Calculated properties

r²SCAN predicts that Co20B7 [I4] has a unit cell volume of 501.7 Å³, a number of formula units Z of 2 and a volume per atom of 9.290 Å³. PET-OMat-S (machine-learned potential) gives LaFe2Ge [P63/mmc] a unit cell volume of 154.7 Å³ and a number of formula units Z of 2. r²SCAN predicts that PtBiSe [Pmn21] has a unit cell volume of 143.3 Å³ and a number of formula units Z of 2. GGA-PBE predicts that Li2CN2 [I4/mmm] has a unit cell volume of 119.5 Å³ and a number of formula units Z of 2. r²SCAN gives Ta3Ga2 [P4/mbm] a unit cell volume of 164.2 Å³, a number of formula units Z of 2 and a volume per atom of 16.42 Å³. GGA-PBEsol gives Y5CuGa4 [P4/mmm] a unit cell volume (10 atoms) of 215.6 Å³. GGA-PBE gives NaLi3TiSe4 [P-43m] a unit cell volume of 238.6 Å³ and a number of atoms in the cell of 9. PET-OMAD-S (machine-learned potential) gives CSi3 [P2/m] a unit cell volume (Z = 2) of 107.8 Å³. r²SCAN gives ScFeCo [Imma] a unit cell volume of 170.8 Å³ and a number of formula units Z of 4. r²SCAN gives TaMoFe4GaGe [P4/mmm] a unit cell volume (8 atoms) of 104.2 Å³. CHGNet 0.3.0 (machine-learned potential) predicts that CaPbTi2O6 [P4/mmm] has a unit cell volume of 121.4 Å³ and a number of formula units Z of 1. rigid-ion Morse (force field) predicts that Ti3SnO8 [R-3] has a unit cell volume (hexagonal axes) of 367.3 Å³, a number of formula units Z of 3 and a volume per atom of 10.20 Å³.